| compound | space group | method | result |
|---|---|---|---|
| BaMoSe3 | P6_3/mmc | hybrid DFT (HSE06) | spin polarisation of the electronic states near the Fermi level 70.42 %; largest on-site spin moment 1.487 μB |
| AcMnTeO6 | P-31c | BEEF-vdW | spin polarisation of the electronic states near the Fermi level 95.82 %; largest on-site spin moment 3.678 μB; ΔE vs. P312 order 1.003 meV/atom |